Formula	Symmetry	Functional	G [GPa]	Young's modulus [GPa]
HfBa2Se4	I4/mmm	r2SCAN meta-GGA	27	68